Simulation summary

AgAuCo2In8 (P422) | DFT (PBEsol) | cell volume: 235.5 Å³ | number of atoms in the cell: 12
wurtzite InSb (P63mc) | DFT (PBEsol) | volume of the conventional unit cell (Z = 2): 137.0 Å³
tetragonal Ag3PTe4 (I-42m) | DFT (r2SCAN) | cell volume V (16 atoms): 488.7 Å³ | volume per atom: 30.55 Å³
GaSb (gallium antimonide) | DFT (LDA) | conventional cell volume: 220.8 Å³ | number of formula units Z: 4 | volume per atom: 27.61 Å³
cubic Li3Ni2Ge3 (lithium nickel germanide) (Pn-3m) | DFT (PBE) | unit cell volume (16 atoms): 206.1 Å³ | volume per atom: 12.88 Å³
monoclinic ZnHg2Cd2Se2S3 (Cm) | MACE-MPA-0 (machine-learned potential) | unit cell volume (20 atoms): 533.7 Å³
Ga2SiS5 (Imm2) | r2SCAN+rVV10 | unit cell volume (16 atoms): 337.4 Å³ | volume per atom: 21.09 Å³
tetragonal Co-Pt-Ni-Al compound CoPtNiAl3 (P4mm) | PET-OMat-S (machine-learned potential) | unit cell volume: 76.71 Å³ | number of formula units Z: 1 | volume per atom: 12.79 Å³
tetragonal Hf-Ir compound HfIr (P4/mmm) | BLYP | conventional cell volume (Z = 1): 36.49 Å³ | volume per atom: 18.25 Å³
cubic TaPtSi (tantalum platinum silicide) (F-43m) | DFT (PBEsol) | unit cell volume (12 atoms): 210.1 Å³
orthorhombic Ge2SeS (Pmc2_1) | DFT (r2SCAN) | volume of the unit cell: 187.6 Å³ | number of formula units Z: 2
Ni2SnRuO6 (R3) | r2SCAN+U+rVV10 | cell volume (hexagonal axes, 120 atoms): 1260 Å³ | volume per atom: 10.50 Å³
rhombohedral LaPt2Si (lanthanum platinum silicide) (R-3m) | BLYP | conventional cell volume (hexagonal axes): 261.2 Å³ | number of formula units Z: 3
In4BP2Sb3 (C2) | DFT (PBEsol) | unit cell volume: 442.4 Å³ | number of formula units Z: 2 | volume per atom: 22.12 Å³
Ba2ScTaO6 (P4/mmm) | MACE-MPA-0 (machine-learned potential) | volume of the unit cell (10 atoms): 145.0 Å³
rhombohedral ordered In0.4Sc0.6N (R-3m) | PET-OMAD-S (machine-learned potential) | cell volume V (hexagonal axes): 351.2 Å³ | number of atoms in the cell: 30
hexagonal Sr-Pd-Sn compound SrPdSn (P-62m) | hybrid DFT (HSE06) | unit cell volume: 221.3 Å³ | number of atoms in the cell: 9
monoclinic Y3ZrTi2N6 (yttrium zirconium titanium nitride) (C2/m) | hybrid DFT (HSE06) | volume of the conventional unit cell: 289.2 Å³ | number of atoms in the cell: 24
tetragonal WAs (tungsten arsenide) (I4_1md) | DFT (r2SCAN) | unit-cell volume (Z = 4): 130.0 Å³
orthorhombic Cs2KOsO6 (cesium potassium osmium oxide) (Cmcm) | DFT (r2SCAN) | conventional cell volume: 747.6 Å³ | number of formula units Z: 4
tetragonal CoRhSi4 (cobalt rhodium silicide) (I422) | SevenNet-l3i5 (machine-learned potential) | volume of the conventional unit cell (12 atoms): 158.0 Å³ | volume per atom: 13.17 Å³
orthorhombic Ti-V-In compound Ti2VIn (Cmcm) | r2SCAN+rVV10 | volume of the unit cell: 278.6 Å³ | number of atoms in the cell: 16 | volume per atom: 17.41 Å³
ZrTa2Si (I41/amd) | DFT (PBE) | unit cell volume: 589.4 Å³ | number of formula units Z: 8
rhombohedral Pd-Ni compound Pd5Ni (R32) | DFT (r2SCAN) | volume of the unit cell (hexagonal axes, Z = 3): 260.3 Å³ | volume per atom: 14.46 Å³
trigonal Cs-Na-Li-Bi compound CsNaLi4Bi2 (P3m1) | PET-MAD-S 1.6+D3(BJ) (machine-learned potential) | cell volume V: 243.1 Å³ | number of atoms in the cell: 8
tetragonal Pr2S2Te (I4/mmm) | SevenNet-l3i5 (machine-learned potential) | cell volume (Z = 2): 290.4 Å³
trigonal Ag2HfCl6 (silver hafnium chloride) (P-31m) | PET-OMAD-S+D3(BJ) (machine-learned potential) | volume of the unit cell (Z = 1): 207.7 Å³ | volume per atom: 23.08 Å³
orthorhombic Ba7PS5 (Cmcm) | r2SCAN+rVV10 | unit cell volume: 1778 Å³ | number of atoms in the cell: 52 | volume per atom: 34.19 Å³
tetragonal TiSrO3 | DFT (r2SCAN) | volume of the conventional unit cell (Z = 4): 239.5 Å³ | volume per atom: 11.98 Å³
tetragonal Ir-Pd compound Ir3Pd5 (P4/mmm) | r2SCAN-L | unit cell volume (Z = 1): 119.5 Å³
BaAu2SiSe4 (I222) | PET-OMat-S (machine-learned potential) | cell volume (Z = 2): 457.3 Å³
tetragonal Ru-Ni-Cu-Al compound RuNiCuAl3 (P4mm) | HSEsol | unit-cell volume: 75.02 Å³ | number of formula units Z: 1 | volume per atom: 12.50 Å³